r2SCAN gives Pt4Rh4Ru (space group No. 139) a density of states at the Fermi level of 1.38 per eV per atom. PBEsol gives Mg2Cs2AsSb (space group No. 99) a min. optical phonon freq. at Γ (imag. as negative) of 53.07 cm-1. r2SCAN predicts that ordered CuTe0.5Se0.5 (space group No. 160) has a ⟨q_Bader⟩(Cu) of 0.35 e, a ⟨q_Bader⟩(Te) of -0.15 e and a ⟨q_Bader⟩(Se) of -0.55 e. HSE06 predicts that the aluminum vacancy (V_Al) in melt-quenched amorphous La20Al20O60 (⟨…⟩ over sites) (remark: this method missed its lab check; a learned potential made the glass) has a -2 → -3 charge transition level above the valence band top, atoms fixed in the relaxed structure of charge state -2 of 3.15 eV and an Ec − E_vert(-2→-3) of 2.12 eV. r²SCAN+rVV10 gives Bi5InLa8 (space group No. 82) a modulus of rigidity (G) of 25.6 GPa, a Young's modulus of elasticity of 65.9 GPa, a negative ratio of transverse to axial strain of 0.29, a ρ_calc of 7.89 g/cc, a bulk modulus B of 51.5 GPa and a universal anisotropy of 0.24. r²SCAN+rVV10 predicts that NbCs3Te2S2 (space group No. 42) has an electron effective mass of 1.10 m0. SevenNet-l3i5 (machine-learned potential) gives Y4SbTe3 (space group No. 65) a mean atomic volume of 30 Å³ per atom. r²SCAN shifted to the HSE06 gap predicts that HoHP4O12 (space group P21/c) has a refractive index nb at 589 nm of 1.58, a principal refractive index at 589 nm (38° from a) of 1.59 and a refractive index (589 nm, 27° from c) of 1.60.